r2SCAN predicts that TiTa$_2$W$_8$ (space group C2/m) has an E_above_hull of 32 meV atom⁻¹, a cohesive energy (E$_{coh}$) of 7.74 eV atom⁻¹, a N(E$_F$) of 0.49 per eV per atom, a bare Sommerfeld coefficient of 12.8 mJ/(mol K²), a ρ of 17.54 g/cc and a ΔE$_f$ with SOC of -0.066 eV atom⁻¹.
r2SCAN predicts that MnAu$_5$ (space group P$\bar{6}$2m) has an E_above_hull of 29 meV atom⁻¹, a cohesive energy (E$_{coh}$) of 3.53 eV atom⁻¹, a N(E$_F$) of 0.31 per eV per atom, a bare Sommerfeld coefficient of 4.32 mJ/(mol K²), a ρ of 16.68 g/cc and a ΔE$_f$ with SOC of -0.142 eV atom⁻¹.
PBEsol gives ordered InAs$_{0.8}$Sb$_{0.2}$ (space group I$\bar{4}$m2) a lowest optical-branch frequency at the BZ center (negative for an imaginary mode) of 37.41 cm⁻¹, an α$_V$/3 (300 K) of 4.182 ×10⁻⁶ K⁻¹, a Grüneisen parameter at 300 K of 0.489, a C$_p$ at 300 K of 47.84 J/(mol K) and a standard entropy at 298.15 K of 82.18 J/(mol K).
r2SCAN predicts that Sr3Mg7Au4 (space group C2/m) has an E_above_hull of 29 meV atom⁻¹, a cohesive energy (E$_{coh}$) of 2.74 eV atom⁻¹, a N(E$_F$) of 0.53 per eV per atom, a bare Sommerfeld coefficient of 17.4 mJ/(mol K²), a ρ of 5.92 g/cc and a ΔE$_f$ with SOC of -0.532 eV atom⁻¹.